formula; symmetry; functional; remark; result
SbInO₃; No. 161; DFT (r2SCAN); -; volume of the unit cell (hexagonal axes, 30 atoms) 473.8 Å³
Ce₃TiBi₅; No. 193; r2SCAN+rVV10; -; "unit cell volume (18 atoms) 515.5 Å³; volume per atom 28.64 Å³"
KTlTeCl₆; No. 131; DFT (LDA); -; cell volume V (18 atoms) 465.6 Å³
In₂Pb; No. 225; PET-MAD-S 1.6 (machine-learned potential); -; unit cell volume (12 atoms) 396.3 Å³
Sr₃FeN₃; No. 176; DFT (r2SCAN); -; "unit cell volume 265.2 Å³; number of formula units Z 2"
Heusler Co₂FeGe; -; DFT (r2SCAN); -; "unit cell volume 185.4 Å³; number of atoms in the cell 16; volume per atom 11.59 Å³"
Ti₃AlO; No. 63; DFT-PBEsol; -; "unit cell volume 270.2 Å³; number of atoms in the cell 20; volume per atom 13.51 Å³"
NbSi₄C₅; No. 160; DFT-PBE; -; cell volume V (hexagonal axes, Z = 3) 337.2 Å³
ordered HfTe₁.₅Se₀.₅; No. 8; rVV10; -; volume of the conventional unit cell (12 atoms) 362.3 Å³
Zn3HgS3Se; Amm2; hybrid DFT (HSE06); -; "unit cell volume 354.3 Å³; number of formula units Z 2; volume per atom 22.15 Å³"
YHfTi₂Ta₃N₁₀; No. 38; DFT (r2SCAN); -; volume of the conventional unit cell (34 atoms) 416.5 Å³
bcc W; -; DFT-PBEsol; -; "unit cell volume 31.45 Å³; number of atoms in the cell 2"
Y₁₁AgNb₃ReO₂₈; No. 1; hybrid DFT (HSE06); -; volume of the unit cell (Z = 1) 583.4 Å³
MgLa₃Al; No. 63; r2SCAN+D3(BJ)+SOC; -; "unit-cell volume 596.3 Å³; number of atoms in the cell 20; volume per atom 29.81 Å³"
CuO; No. 160; SevenNet-0 (machine-learned potential); -; "unit-cell volume (hexagonal axes) 209.4 Å³; number of formula units Z 9; volume per atom 11.63 Å³"
PbTmCuSe3; Pnma; DFT (r2SCAN); -; volume of the conventional unit cell (Z = 4) 571.0 Å³
In₂Bi; No. 194; r2SCAN+rVV10; -; "cell volume V (6 atoms) 169.7 Å³; volume per atom 28.28 Å³"
Na2CuPdF8; Cmmm; DFT (r2SCAN); -; cell volume V (Z = 2) 314.9 Å³
W₂CoNi; No. 123; DFT-PBEsol; not the ground state; "volume of the unit cell 51.99 Å³; number of formula units Z 1"
PbSi₂Ge₃; No. 1; DFT-PBEsol; -; "unit cell volume 145.5 Å³; number of atoms in the cell 6; volume per atom 24.25 Å³"
D019 MoCo₃; -; DFT (r2SCAN); -; conventional cell volume (8 atoms) 92.24 Å³
SrFeRhAs₂; No. 119; PET-OMat-S (machine-learned potential); -; conventional cell volume (10 atoms) 195.1 Å³
KBiHf₂O₆; No. 225; DFT (LDA); -; "unit cell volume (40 atoms) 532.9 Å³; volume per atom 13.32 Å³"
Pt5Sn; Cmmm; DFT (r2SCAN); -; "volume of the conventional unit cell (Z = 2) 191.4 Å³; volume per atom 15.95 Å³"
C2H12Ga2N2; P21/c; r2SCAN+D3(BJ); -; "unit cell volume (Z = 2) 337.9 Å³; volume per atom 9.386 Å³"
ordered Ga₀.₆Al₀.₄Sb; No. 119; MACE-MPA-0+D3(BJ) (machine-learned potential); -; volume of the unit cell (20 atoms) 575.3 Å³
Ba₃RuP₃; No. 1; DFT (r2SCAN); -; unit-cell volume (Z = 8) 1571 Å³
Ti₂SiTe₆; No. 12; DFT-PBE; -; "cell volume V 507.9 Å³; number of atoms in the cell 18; volume per atom 28.21 Å³"
Y2CuZn4Ga3; P-4m2; HISS; -; "unit cell volume 178.6 Å³; number of formula units Z 1; volume per atom 17.86 Å³"
NaNiGaF₆; No. 146; r2SCAN+U; -; "unit-cell volume (hexagonal axes) 328.6 Å³; number of formula units Z 3; volume per atom 12.17 Å³"
In7N3Sb4; R3; PET-OMAD-S (machine-learned potential); -; "cell volume (hexagonal axes) 1017 Å³; number of formula units Z 3"
EuPtAl₃; No. 42; DFT-PBEsol; -; "unit cell volume (Z = 4) 392.2 Å³; volume per atom 19.61 Å³"